Task: estimate the r2SCAN meta-GGA result for MoN₈Na₄Pu₃ (Cm, monoclinic).
Answer: energy above hull (E_hull) 55 meV/atom, cohesion energy 4.47 eV/atom, density 7.66 g/cc and heat of formation with spin-orbit effects included -0.892 eV/atom

Task: estimate the r2SCAN meta-GGA result for Ca₂Ir₃Np (R3̄m, rhombohedral).
Answer: magnetization M 0.48 μB/atom

Q: What does HSE06 hybrid DFT give for La₃O₂₄Y₁₃ (C2, monoclinic)?
A: The electronic contribution to the dielectric constant is 3.60, the refr. index is 1.90, the birefringence is 0.003, the electronic zero-frequency reflectivity R(0) is 0.096 and the optical polarizability is 68.9 Å³ per formula unit.

Q: What does HSE06 hybrid DFT give for Co on Li's site in ferroelectric LiNbO3 (R3c) (remark: further charges may be stable)?
A: The PL FWHM (300 K, electron capture, initial charge +3) is 0.60 eV.

Task: estimate the GW (G0W0@r²SCAN) result for AlPSe₄ (P4̄2c, tetragonal).
Answer: computed minimum vertical gap between the valence and conduction bands 3.29 eV, QP renormalization factor Z_VBM 0.76, quasiparticle residue at the bottom of the conduction band 0.78, computed Eg^SOC 3.03 eV and computed Eg^dir (with SOC) 3.25 eV

Q: What does HSE06 hybrid DFT give for the Al-Mg pair (Al_{Zn}–Mg_{Zn}) in B4 zinc monoxide?
A: The Eb ((Al_{Zn}–Mg_{Zn})• from Al_{Zn}• + Mg_{Zn}×, > 0 is attractive) is 0.00 eV.

Task: estimate the r²SCAN+SOC result for holes in PtTi3S8 (R-3m) (remark: The undoped crystal's own electrons and holes change the coefficient by 10 μV/K or more up to 10¹⁹ per cm³ at 600 K and up to 10²⁰ at 900 K, and the second set's often at heavier doping and lower temperature too. Those values hang on the gap, and on giving electrons and holes the same relaxation time. r2SCAN usually makes a gap too narrow. HSE06 gives these bands a gap of 0.74 eV).
Answer: 900 K Seebeck coefficient when doped to 1e+18 carriers per cubic centimeter 68 μV K⁻¹, 900 K Seebeck coefficient when doped to 1e+19 carriers per cubic centimeter 105 μV K⁻¹, 900 K Seebeck coefficient when doped to 1e+20 carriers per cubic centimeter 229 μV K⁻¹ and 900 K Seebeck coefficient when doped to 1e+21 carriers per cubic centimeter 134 μV K⁻¹

Task: estimate the HSE06+SOC result for hole transport in C₁₂H₁₈BaN₈O₁₀ (C2, monoclinic).
Answer: 900 K Seebeck coefficient when doped to 1e+18 carriers per cubic centimeter 757 μV K⁻¹, 900 K Seebeck coefficient when doped to 1e+19 carriers per cubic centimeter 559 μV K⁻¹, 900 K Seebeck coefficient when doped to 1e+20 carriers per cubic centimeter 359 μV K⁻¹ and 900 K Seebeck coefficient when doped to 1e+21 carriers per cubic centimeter 151 μV K⁻¹

Task: estimate the r²SCAN shifted to the HSE06 gap result for CaCl₂EuH₂ (P4mm, tetragonal).
Answer: computed offset of the absorption onset above the band gap 0.10 eV, E_onset (direct absorption, α = 10/μm) 3.41 eV, direct absorption coefficient at 589 nm 0.00 per μm and ideal solar cell efficiency for a 0.5 μm thick absorber with direct absorption only 9.0 %

Task: estimate the EAM (force field) result for Au₃W (Pmmm, orthorhombic) (remark: doubtful: it relaxed to a cell whose proportions differ from the given one's by over 8%).
Answer: frequency of the lowest Γ-point optical mode (negative values denote imaginary frequencies) 38.67 cm^-1

Task: estimate the r²SCAN+rVV10 result for Ba₆H₂IN₃ (P3̄m1, trigonal).
Answer: average Bader charge of Ba 1.31 e, average Bader charge of N -1.84 e, average Bader charge of H -0.77 e and average Bader charge of I -0.78 e

Task: estimate the HSE06 hybrid DFT result for BiUS4 (P2/m).
Answer: computed band gap 2.07 eV

Q: What does r2SCAN meta-GGA give for L21 AlCo₂Fe?
A: The R at λ = 450 nm is 54 %, the R at λ = 550 nm is 70 %, the R at λ = 633 nm is 60 % and the R at λ = 650 nm is 58 %.

Q: What does r²SCAN+rVV10 give for BiCl₆FrPb (P312, trigonal)?
A: The energy offset between the first and second valence bands is 0.14 eV.

Q: What does HSE06 hybrid DFT give for CaSn5Te6 (C2/m)?
A: The computed minimum vertical gap between the valence and conduction bands is 0.64 eV, the computed Eg^SOC is 0.47 eV and the computed Eg^dir (with SOC) is 0.47 eV.

Q: What does r2SCAN meta-GGA give for the (110) surface of beta-HfMo2O8 (C2/c) (ending in O over half a plane of Mo, O, O, 2 O and MoO)?
A: The E_surf is 0.60 J m⁻².

Task: estimate the r²SCAN with HSE06 band edges result for a native Zr interstitial in strontium hexafluorozirconate (Cmme, orthorhombic) (in the growth that favours it most) (remark: further charges may be stable).
Answer: formation energy (charge +4, Fermi level at VBM) -19.45 eV, formation energy (charge +3, Fermi level at VBM) -15.09 eV, formation energy (charge +2, Fermi level at VBM) -9.91 eV, formation energy (charge +1, Fermi level at VBM) -2.81 eV and formation energy (charge 0, Fermi level at VBM) 4.42 eV

Task: estimate the r2SCAN meta-GGA result for CsF₈K₂Pa (I4̄m2, tetragonal).
Answer: energy above hull (E_hull) 27 meV/atom, cohesion energy 4.95 eV/atom, density 4.32 g/cc and heat of formation with spin-orbit effects included -3.640 eV/atom

Task: estimate the r²SCAN+rVV10 with HSE06 band edges result for O at the P position in AsIn₃P₂ (Cc, monoclinic) (site 4a at 0.38 0.42 0.13).
Answer: number of unpaired electrons (q = +1) 0.00 and number of unpaired electrons (q = 0) 1

Q: What does r²SCAN+rVV10 give for NbTeSe (P-3m1)?
A: The atomic volume is 25.2 Å³/atom.

Q: What does AM05 give for GaN₂Y (P4̄m2, tetragonal)?
A: The frequency of the lowest Γ-point optical mode (negative values denote imaginary frequencies) is 158.6 cm^-1.

Task: estimate the anisotropic Eliashberg theory in r²SCAN result for B₃BeCo (Pmn2₁, orthorhombic) (spin-orbit: if heavy).
Answer: anisotropic Eliashberg Tc (r2SCAN, with any spin-orbit correction) 29.3 K

Task: estimate the r2SCAN meta-GGA result for FeAl2B2 (P4/mbm).
Answer: magnetization M 0.00 μB/atom

Task: estimate the HSE06 hybrid DFT result for Mn₃O₁₂Ra₄Yb (R3̄m, rhombohedral).
Answer: maximum absolute site-projected moment within Mn spheres 2.58 μB, maximum absolute site-projected moment within Yb spheres 0.99 μB and maximum absolute site-projected moment within O spheres 0.14 μB

Q: What does HSE06 hybrid DFT give for As₂AuCs₄Li (C2/m, monoclinic)?
A: The computed direct gap Eg,dir is 1.689 eV.

Task: estimate the r²SCAN+U result for CsFeO₄P (P2₁, monoclinic).
Answer: energy above hull (E_hull) 0.0 meV/atom and density 4.01 g/cc

Q: What does PBEsol+D3 give for Cl₆Li₂Te (P3̄1m, trigonal) (P-31m order with 33% unlike pairs) (remark: doubtful: it includes the strain energy of another functional's geometry)?
A: The energy difference ΔE with respect to the P3̄1m arrangement having 67% dissimilar-atom pairs is 306.2 meV/atom.

Task: estimate the r²SCAN with HSE06 band edges result for a missing Si atom in ordered Mg₀.₅Cd₀.₅SiAs₂ (I4̄, tetragonal) (site 2d at 0 0.5 0.75, in the growth that favours it most) (remark: further charges may be stable).
Answer: formation energy (charge -3, Fermi level at VBM) 6.21 eV and formation energy (charge -4, Fermi level at VBM) 7.92 eV

Task: estimate the r2SCAN meta-GGA result for AsHoPd (Pnma, orthorhombic).
Answer: C11 168 GPa, C12 82.8 GPa, C13 68.7 GPa, C22 198 GPa, C23 101 GPa and C33 209 GPa

Task: estimate the r2SCAN meta-GGA result for a (0001) film of TaNb2Co9 (about 12 Å thick (on the ordered crystal's own axes), with Pt for the outermost Co).
Answer: computed band gap 0.00 eV

Task: estimate the r2SCAN meta-GGA result for a self-trapped hole (STH) in C4A3 (I4̄3m, cubic).
Answer: EST 1.01 eV, level energy relative to the VBM (E − E_VBM) 2.11 eV and lattice distortion energy 1.10 eV

Task: estimate the GGA-PBEsol result for ordered Zn₀.₂₅Hg₀.₇₅S₀.₇₅Te₀.₂₅ (Pmn2₁, orthorhombic).
Answer: frequency of the lowest Γ-point optical mode (negative values denote imaginary frequencies) 20.93 cm^-1